a film of AgI (100) (F-43m) on Ba5Sb4 (100) (Cmce) was studied in r2SCAN+rVV10 with HSE06 band edges, where its valence band step from Ba5Sb4 to AgI equals -0.674 eV and its conduction band step from Ba5Sb4 to AgI equals 0.888 eV.
Within r2SCAN+rVV10 with HSE06 band edges, F-43m GaP(110) on F-43m AlSb(110) is found to have a valence band step from AlSb to GaP of -0.50 eV and a conduction band step from AlSb to GaP of 0.16 eV.
a film of InGaAs2 (100) (P-4m2) [zincblende (110)] on CdSe (110) (F-43m) was studied in r2SCAN+rVV10 with HSE06 band edges (remark: not checked against measurements), where its valence band step from CdSe to InGaAs2 equals 0.88 eV and its conduction band step from CdSe to InGaAs2 equals 0.05 eV.
Fm-3m KCl(100) on Fd-3m Si(100) was studied in r2SCAN+rVV10 with dielectric-dependent hybrid r2SCAN band edges (remark: this method missed its lab check), where its valence band step from Si to KCl equals -5.21 eV and its conduction band step from Si to KCl equals 2.65 eV.
a film of Ca2Sn (100) (Pnma) on BiGaO3 (100) (Pcca) was studied in r2SCAN+rVV10 with HSE06 band edges, where its valence band step from BiGaO3 to Ca2Sn equals 2.84 eV and its conduction band step from BiGaO3 to Ca2Sn equals 0.274 eV.
Within r2SCAN+rVV10 with HSE06 band edges, Fm-3m NaCl(100) on R3m BaTiO3(11-20) is found to have a valence band step from BaTiO3 to NaCl of -0.565 eV and a conduction band step from BaTiO3 to NaCl of 2.45 eV.
Within r2SCAN+rVV10 with HSE06 band edges, a film of Si (111) (Fd-3m) on Si2N2O (010) (Cmc2_1) is found to have a valence band step from Si2N2O to Si of 2.36 eV and a conduction band step from Si2N2O to Si of -3.18 eV.
Within r2SCAN+rVV10 with HSE06 band edges, Pnma SnSe(100) on F-43m BN(110) is found to have a valence band step from BN to SnSe of 3.17 eV and a conduction band step from BN to SnSe of -1.63 eV.
Within DFT-HSE06, F-43m CdTe(110) on P-4m2 InGaSb2(100) [zincblende (110)] (remark: not checked against measurements) is found to have a valence band step from InGaSb2 to CdTe of -0.89 eV and a conduction band step from InGaSb2 to CdTe of 0.29 eV.
a film of B6O (01-12) (R-3m) on Ca3VN3 (100) (Cmcm) was studied in r2SCAN+rVV10 with HSE06 band edges, where its valence band step from Ca3VN3 to B6O equals -0.686 eV and its conduction band step from Ca3VN3 to B6O equals 0.210 eV.
Within r2SCAN+rVV10 with HSE06 band edges, Fm-3m CaF2(111) on P-3m1 La2O3(0001), fit 3 is found to have a valence band step from La2O3 to CaF2 of -3.44 eV and a conduction band step from La2O3 to CaF2 of 0.780 eV.
a film of ZnPdF6 (0001) (R-3) on InF3 (0001) (R-3c) was studied in r2SCAN+rVV10 with HSE06 band edges, where its valence band step from InF3 to ZnPdF6 equals 0.480 eV and its conduction band step from InF3 to ZnPdF6 equals -2.06 eV.